Calculated properties

Within MACE-MPA-0 (machine-learned potential), AlTl₃Ca₂ (space group Cm) is found to have a conventional cell volume of 333.3 Å³ and a number of atoms in the cell of 12.